First-principles data

Task: estimate the G0W0 from r2SCAN result for orthorhombic platinum monosilicide (#62).
Answer: lifetime of electrons at 2 eV by G0W0 9.1 fs, inelastic mean free path of electrons at 2 eV by G0W0 6.5 nm, inelastic mean free path of electrons at 5 eV by G0W0 2.2 nm, lifetime of holes at 2 eV by G0W0 14.4 fs and inelastic mean free path of holes at 2 eV by G0W0 7.0 nm

Q: What does G0W0 from r2SCAN give for cubic dititanium carbide?
A: The lifetime of electrons at 2 eV by G0W0 is 4.3 fs, the inelastic mean free path of electrons at 2 eV by G0W0 is 1.0 nm, the inelastic mean free path of electrons at 5 eV by G0W0 is 0.3 nm, the lifetime of holes at 2 eV by G0W0 is 3.8 fs and the inelastic mean free path of holes at 2 eV by G0W0 is 0.6 nm.

Q: What does G0W0 from r2SCAN give for ScPo (P63/mmc)?
A: The lifetime of electrons at 2 eV by G0W0 is 1.2 fs, the inelastic mean free path of electrons at 2 eV by G0W0 is 0.4 nm, the inelastic mean free path of electrons at 5 eV by G0W0 is 0.6 nm, the lifetime of holes at 2 eV by G0W0 is 13.3 fs and the inelastic mean free path of holes at 2 eV by G0W0 is 6.7 nm.

Q: What does G0W0 from r2SCAN give for the Nb-Ir compound Nb$_3$Ir (#223)?
A: The lifetime of electrons at 2 eV by G0W0 is 5.9 fs, the inelastic mean free path of electrons at 2 eV by G0W0 is 2.3 nm, the inelastic mean free path of electrons at 5 eV by G0W0 is 0.7 nm, the lifetime of holes at 2 eV by G0W0 is 6.3 fs and the inelastic mean free path of holes at 2 eV by G0W0 is 1.62 nm.